DFT results

## W2TeSeS2 (Pmn21, orthorhombic)
r2SCAN+D4 results
D_calc: 8.58 g/cm^3
decomposition energy ΔEd (compound minus competing phases): 44 meV/atom

## Ni3CdN (nickel cadmium nitride) (Pm-3m, cubic)
LDA results
calculated band gap: 0.00 eV

## Hf2TiZrN4 (hafnium titanium zirconium nitride) (I-4m2, tetragonal)
PET-MAD-S 1.6 (machine-learned potential) results
bulk elastic modulus: 226 GPa

## AgBiHgI6 (silver bismuth mercury iodide) (R3, rhombohedral)
HSE06 results
calculated minimum direct band gap: 2.34 eV